Calculated properties

Q: What does r²SCAN give for Cs2InBiI6 [No. 146] (remark: doubtful)?
A: The atomic volume is 49.4 Å³/atom.

Task: estimate the r²SCAN result for CrPd<sub>8</sub>Au<sub>2</sub> [No. 12].
Answer: chromium 3d density of states at the Fermi energy per eV per chromium atom 1.69, palladium 4d density of states at the Fermi energy per eV per palladium atom 1.13 and gold 5d density of states at the Fermi energy per eV per gold atom 0.25

Task: estimate the HSE06 + spin-orbit coupling result for conduction-band electrons in Ca<sub>2</sub>BiIrO<sub>8</sub> [No. 65] (remark: The electrons are so heavy that they may hop rather than move in bands, which the calculation assumes).
Answer: 300 K Seebeck coefficient when doped to 1e+18 carriers per cubic centimeter -771 μV K⁻¹, 300 K Seebeck coefficient when doped to 1e+19 carriers per cubic centimeter -573 μV K⁻¹, 300 K Seebeck coefficient when doped to 1e+20 carriers per cubic centimeter -375 μV K⁻¹ and 300 K Seebeck coefficient when doped to 1e+21 carriers per cubic centimeter -177 μV K⁻¹

Task: estimate the SevenNet-l3i5 (machine-learned potential) result for RuCu<sub>3</sub>Al [No. 107].
Answer: formation energy per atom 0.09 eV per atom

Task: estimate the r²SCAN result for SrPd<sub>3</sub>AgIn [No. 187].
Answer: real permittivity ε′ at 633 nm -6.3 and imaginary dielectric function ε<sub>2</sub>(633 nm) 20

Q: What does LDA give for antimony trifluoride [No. 63] (remark: doubtful: it includes the strain energy of another functional's geometry)?
A: The formation energy per atom is -2.47 eV per atom.
Measurements on SbF3 (Ama2) find a formation enthalpy of -217.2 kcal/mol (298 K).

Task: estimate the r2SCAN + spin-orbit coupling result for holes in BiMgVO5 [P21/c].
Answer: 900 K Seebeck coefficient when doped to 1e+18 carriers per cubic centimeter 820 μV K⁻¹, 900 K Seebeck coefficient when doped to 1e+19 carriers per cubic centimeter 622 μV K⁻¹, 900 K Seebeck coefficient when doped to 1e+20 carriers per cubic centimeter 423 μV K⁻¹ and 900 K Seebeck coefficient when doped to 1e+21 carriers per cubic centimeter 221 μV K⁻¹

Task: estimate the r²SCAN result for Li2IrIn [F-43m].
Answer: shear modulus 31 GPa and elastic modulus (E) 83 GPa

Task: estimate the r²SCAN result for the (0001) surface of Zr5Sn3B [P63/mcm] (ending in half a plane of Zr2B over Zr3Sn3).
Answer: mean of the two principal surface stresses (tension positive) 1.1 N/m

Task: estimate the r2SCAN+DMFT at 600 K with a fixed double counting result for Fe<sub>3</sub>Sn<sub>4</sub> [No. 12].
Answer: minimum of the magnetic-ion character at the VBM and at the CBM (DMFT, 0 if gapless or if the gap is set by a wide band) 0.00 %

Q: What does r2SCAN+rVV10 with HSE06 band edges give for the point defect O<sub>Sb</sub> in CdAl<sub>4</sub>Sb<sub>4</sub>S [No. 160] (site 3a at 0 0 0.95, in the growth that favours it most)?
A: The ΔE<sub>f</sub>(q = +1) with the Fermi energy at the VBM is 2.71 eV, the ΔE<sub>f</sub>(q = 0) with the Fermi energy at the VBM is 3.49 eV, the ΔE<sub>f</sub>(q = -1) with the Fermi energy at the VBM is 3.76 eV and the ΔE<sub>f</sub>(q = -2) with the Fermi energy at the VBM is 5.82 eV.

Q: What does r2SCAN+rVV10 shifted to the HSE06 gap give for C<sub>8</sub>H<sub>18</sub>N<sub>4</sub>O<sub>5</sub> [No. 5]?
A: The refractive index n at 23° from [100] (λ = 589 nm) is 1.60, the refractive index at 589 nm for light polarized along b is 1.64 and the n(589 nm) at 22° from c is 1.68.

Q: What does HSE06 give for TiMoSiC3 [P3m1]?
A: The formation energy per atom is 0.06 eV per atom.

Q: What does r²SCAN give for TiFeIrGe [No. 216]?
A: The density of states at the Fermi level with spin-orbit coupling is 0.31 per eV per atom.

Task: estimate the r2SCAN+rVV10 with HSE06 band edges result for NaCl(110) (Fm-3m) covered by GaAs(110) (F-43m), coincidence cell 3.
Answer: valence band discontinuity ΔE<sub>v</sub> (positive if higher in the film) 4.06 eV and conduction band discontinuity ΔE<sub>c</sub> (positive if higher in the film) -1.31 eV

Task: estimate the r2SCAN+rVV10 result for LaSc<sub>2</sub>Te<sub>4</sub> [No. 63].
Answer: atomic volume 29.9 Å³/atom

Q: What does r²SCAN give for the point defect Si<sub>C</sub> (next to 2 W) in YWC<sub>2</sub> [No. 62] (1 in 16)?
A: The unit-cell parameter a is 5.750 angstrom, the unit-cell parameter b is 3.417 angstrom, the cell length c is 10.89 angstrom, the average distance from the dopant site to its 2 nearest neighbors is 2.338 angstrom and the volume change per atom is 2.742 %.

Task: estimate the PET-OMat-S (machine-learned potential) result for LaAg<sub>3</sub>Si [No. 107].
Answer: atomic volume 21.5 Å³/atom

Q: What does r2SCAN+rVV10 give for amorphous IGZO (Zn:Ga:In = 54:23:23) (remark: a learned potential made the glass; this method failed its lab check; its conductivities tend to be low)?
A: The Allen–Feldman κ at 600 K is 0.836 W/mK.

Q: What does r²SCAN give for Sr<sub>2</sub>InO<sub>3</sub>F [No. 129]?
A: The m<sub>e</sub>* (∥ ab) is 0.33 mₑ and the electron mass parallel to the c-axis is 0.54 mₑ.

Q: What does TASK give for AlBN<sub>2</sub> [No. 115]?
A: The calculated band gap is 3.79 eV.

Task: estimate the SOGGA11 result for the neutral point defect V<sub>Al</sub> in Co<sub>2</sub>CuAl<sub>2</sub> [No. 166] (35-atom cell).
Answer: density of states within about 0.4 eV of the Fermi energy 1.073 states/eV per atom, spin polarization ratio near the Fermi energy -43.16 %, net magnetic moment of the simulation cell (spin only) 14.24 Bohr magnetons and maximum spin magnetic moment on a single atom 1.316 Bohr magnetons

Task: estimate the r²SCAN result for GeAs2O7 [P-1] (at 600 K).
Answer: phonon frequency at 50% of cumulative κ<sub>lat</sub> (grain size 100 nm) 78 cm^-1 and phonon frequency at 90% of cumulative κ<sub>lat</sub> (grain size 100 nm) 256 cm^-1

Task: estimate the r2SCAN and r2SCAN+rVV10 result for AgAsSe3F6 [C2/m].
Answer: static dielectric constant κ 7.2

Task: estimate the r²SCAN result for La<sub>3</sub>Mg<sub>3</sub>AuTl<sub>2</sub> [No. 189].
Answer: 5d-projected electron count per La site in the occupied bands 2.3, DOS-weighted average of E − E<sub>F</sub> over occupied La 5d states -1.44 eV, 4f-projected electron count per La site in the occupied bands 0.1, DOS-weighted average of E − E<sub>F</sub> over occupied La 4f states -1.08 eV, 5d-projected electron count per Au site in the occupied bands 9.6 and DOS-weighted average of E − E<sub>F</sub> over occupied Au 5d states -4.70 eV

Task: estimate the r2SCAN+rVV10 with HSE06 band edges result for R-3m Ti5Al2C3(0001) on Fm-3m SrO(100) (remark: this method failed a lab check: a barrier's change between two metals on one substrate).
Answer: Schottky barrier to the conduction band 1.19 eV and Schottky barrier to the valence band 3.58 eV

Q: What does r²SCAN give for Ag<sub>3</sub>MnCr<sub>8</sub>S<sub>16</sub> [No. 160]?
A: The K<sub>0</sub> is 88 GPa.

Task: estimate the r2SCAN+rVV10 result for C<sub>10</sub>H<sub>7</sub>ClN<sub>2</sub>O<sub>2</sub> [No. 4].
Answer: formation energy relative to the convex hull 319 meV atom⁻¹, cohesive energy E<sub>c</sub> 5.16 eV per atom and density ρ 1.67 g/cm^3

Task: estimate the PBEsol result for BaTaBiO<sub>6</sub> [No. 149].
Answer: lowest Γ-point phonon frequency excluding acoustic modes (imaginary reported as negative) 58.37 cm^-1, one-third of the trace of the high-frequency dielectric tensor 4.699, orientationally averaged refractive index in the long-wavelength limit 2.168 and Δn (n<sub>e</sub> − n<sub>o</sub>) -0.490

Task: estimate the r2SCAN+rVV10 result for C<sub>16</sub>H<sub>12</sub>BrFO<sub>2</sub>S [No. 2].
Answer: hole mass m<sub>h</sub> at 2° off the b-axis 2.9 mₑ

Task: estimate the r2SCAN+rVV10 result for BaSrPtSi [R3m].
Answer: formation energy per atom -0.74 eV per atom

Q: What does r²SCAN give for SrRh<sub>2</sub>Sn<sub>2</sub> [No. 139]?
A: The shear modulus is 38.7 GPa, the elastic modulus (E) is 100 GPa, the Poisson's ratio σ is 0.30, the density ρ is 7.77 g/cm^3, the hydrostatic bulk modulus is 82.1 GPa and the Ranganathan–Ostoja-Starzewski anisotropy index is 0.20.